Computed values

We ran DFT (r2SCAN) on intermetallic SrPd3Au9 in C2/m and found that its E above hull is 26 meV atom⁻¹, its cohesive energy is 3.73 eV/atom, its Fermi-level density of states is 0.33 per eV per atom, its band value of the electronic specific heat coefficient is 10.0 mJ/(mol K²), its density is 14.93 g/cm3 and its formation enthalpy with spin-orbit coupling is -0.270 eV/atom.
When the strontium calcium rhodium oxide SrCa2Rh3O8 in R3m is calculated with DFT (r2SCAN), the E above hull is 86 meV atom⁻¹, the cohesive energy is 5.09 eV/atom, the Fermi-level density of states is 0.08 per eV per atom, the band value of the electronic specific heat coefficient is 2.8 mJ/(mol K²) and the density is 5.34 g/cm3.